GGA-PBEsol predicts that SrMg₂Zr₃N₆ (strontium magnesium zirconium nitride) [C2/m] (remark: doubtful) has a static k value of 145. r2SCAN meta-GGA predicts that ZnAlAsS [R3m] (+2% biaxial strain in the (10-10) plane) has a static k value of 10. r2SCAN+U and HSE06 predicts that CrTa₃(PO₄)₆ [R3] has a static k value of 9. r2SCAN and r2SCAN+rVV10 predicts that TeSe [P1] has a static k value of 24. r2SCAN meta-GGA gives Lu₅TlWO₁₂ (lutetium thallium tungsten oxide) [P1] a static k value of 22. r2SCAN meta-GGA gives PbCd₃Se₃S [Cm] a static k value of 11. r2SCAN meta-GGA predicts that ordered Cd₀.₄Zn₀.₆Te [I-4m2] has a static k value of 11. GGA-PBEsol gives Ca₄PBr₅ [C2/m] a static k value of 8. r2SCAN and HSE06 gives Cu₂Sc₂Ge₄O₁₃ [P2₁/m] a static k value of 8. r2SCAN meta-GGA gives BaSr₃AsSbBr₂ [Pm] a static k value of 12. r2SCANh predicts that Mg2CdZnSi3As6S [P1] has a static k value of 11. r2SCAN meta-GGA predicts that lithium niobite (LiNbO₂) ((10-10) plane strained biaxially by +2%) has a static k value of 17. r2SCAN meta-GGA predicts that LaMg₂NbN₄ (lanthanum magnesium niobium nitride) [Pmn2₁] has a static k value of 14. r2SCAN and r2SCAN+rVV10 gives CaZn₂(BO₃)₂ [P-3] a static k value of 9. r2SCAN and HSE06 gives Sr₂ZnIrO₆ (strontium zinc iridium oxide) [I4/m] a static k value of 23. r2SCAN meta-GGA gives Ba₂Y₂O₅ (barium yttrium oxide) [C2/m] (uniaxial strain ∥ [100]: -1.5%) a static k value of 16. r2SCAN+U, with HSE06's ε∞ gives Li2Ni3AlO6 [C2] a static k value of 13. GGA-PBEsol gives ordered Mg₀.₂₅Zn₀.₇₅S₀.₇₅Se₀.₂₅ [R3m] a static k value of 9. In experiments on unstrained MgTe (β, wurtzite, P63mc), the static permittivity is 6.1. r2SCAN+D3(BJ)-ATM gives B8 magnesium telluride ((0001) plane strained biaxially by +1%) a static k value of 18. r2SCAN+rVV10 and PBEsol+U gives chromium thiophosphate (CrPS₄) [C2/m] a static k value of 10. r2SCAN+U and HSE06 gives Cd₂Mn₃O₈ (cadmium manganese oxide) [C2/m] a static k value of 13. Experimentally, BaBiO3 (C2/m) has a static permittivity of 30.4. r2SCAN meta-GGA gives low-temperature monoclinic barium bismuthate [P2₁/c] a static k value of 34. r2SCAN and r2SCAN+rVV10 predicts that As₂Te₃O₁₁ [P-1] has a static k value of 17. GGA-PBEsol gives orthorhombic zinc germanium nitride [Pna2₁] (uniaxial strain ∥ [100]: +1%) a static k value of 11. r2SCAN and HSE06 predicts that Rb₃CoO₂ (rubidium cobalt oxide) [Pnma] has a static k value of 9. GGA-PBEsol predicts that KScO2 [P63/mmc] has a static k value of 17. r2SCAN meta-GGA gives ordered ZnSiSb₀.₅As₁.₅ [C2] (remark: doubtful) a static k value of 14. GGA-PBEsol predicts that BaCa8AsP5 [P1] has a static k value of 17. r2SCAN meta-GGA predicts that perovskite NdRhO₃ [Pnma] has a static k value of 18. r2SCAN meta-GGA predicts that ordered In₀.₄Al₀.₆As₀.₆P₀.₄ [Imm2] (at 8 GPa) has a static k value of 10. r2SCAN meta-GGA predicts that hexagonal yttrium hydroxide has a static k value of 19. r2SCAN meta-GGA predicts that strontium zinc oxide (SrZnO₂) [P3₁21] has a static k value of 14.